First-principles data

Task: estimate the r²SCAN result for AuInS2 (R-3m).
Answer: mean Au on-site force constant 120 N/m, mean In on-site force constant 123 N/m and mean S on-site force constant 160 N/m

Task: estimate the r²SCAN+rVV10 result for C8H10N2 (P21/c).
Answer: mean C on-site force constant 811 N/m, mean H on-site force constant 226 N/m and mean N on-site force constant 645 N/m

Q: What does r²SCAN give for S-phase MgCuAl2?
A: The mean Mg on-site force constant is 61 N/m, the mean Cu on-site force constant is 116 N/m and the mean Al on-site force constant is 106 N/m.

Task: estimate the r²SCAN result for ordered Mg0.125Cd0.875O (P3m1).
Answer: mean Mg on-site force constant 184 N/m, mean Cd on-site force constant 148 N/m and mean O on-site force constant 160 N/m